Simulation summary

r2SCAN meta-GGA predicts that U4FeSi3 in Pm (remark: the magnetic order is undecided) has a net magnetic moment μ of 1.35 Bohr magnetons per atom.